- VAs2 (C2/m, #12): r2SCAN bulk modulus 130 GPa
- PbCaTe2 (P4/mmm, #123): LDA (remark: without LO-TO splitting) top optical phonon 166 cm⁻¹
- RhPt3In (Cmcm): r2SCAN mean Bader charge (Rh) -0.05 e, mean Bader charge (Pt) -0.34 e, mean Bader charge (In) 1.05 e
- In7P6As (Imm2, #44), Si_In defect (site 3 of 4), 1 out of 14: r²SCAN+D3(BJ)-ATM+SOC (remark: doubtful) substitution energy 1.41 eV
- PtPd4Ti (Cmmm, #65): r2SCAN width of hyperbolic range 0.00 eV, mean interband ε2 from 800 to 2500 nm 45
- C38Si32H30 glass (mass density 2.002 g cm⁻³): r²SCAN+rVV10 (remark: a learned potential made the glass) harmonic heat capacity (500 K) 1.24 J/(g K), harmonic heat capacity (600 K) 1.34 J/(g K)
- Si2Te (Cmcm, #63): r²SCAN+rVV10 (remark: may be too low, without LO-TO splitting) highest phonon frequency 495 cm-1
- Ag5Cu (P4/mmm, #123): r2SCAN (remark: metallic, and in good metals electrons carry most of the heat) electronic thermal conductivity by Wiedemann Franz at 300 K 320 W/(m K), minimum lattice thermal conductivity 0.63 W/(m K)
- ordered W0.5Mo0.5 (P4/nmm, #129): r2SCAN absorption of a small sphere in water (400 to 700 nm) 9.5 μm²/μm³, absorption of a small sphere in water (700 to 1350 nm) 5.0 μm²/μm³
- VNpKBr6 (P-31c, #163): r²SCAN+U+rVV10 shifted to the HSE06 gap onset of direct absorption at 1 per μm 4.33 eV, calculated onset above band gap 0.58 eV, onset of direct absorption at 10 per μm 4.97 eV, direct absorption at 589 nm 0.00 per μm, efficiency of an ideal solar cell 0.5 μm thick by direct absorption 0.1 %
- K3AsSe3 (P213, #198): r²SCAN+rVV10 volume 31.9 Å³ per atom
- TaScO4 (Pnc2, #30): r2SCAN elastic constant (C11) 307 GPa, elastic constant (C12) 157 GPa, elastic constant (C13) 99.2 GPa, elastic constant (C22) 286 GPa, elastic constant (C23) 159 GPa, elastic constant (C33) 271 GPa